DFT results

Within HSE06, triclinic SnHf3O8 [P-1] is found to have a unit-cell volume (Z = 2) of 279.1 Å³ and a volume per atom of 11.63 Å³.
Within PBE, GaB2As3 [Imm2] is found to have a unit cell volume (12 atoms) of 201.1 Å³.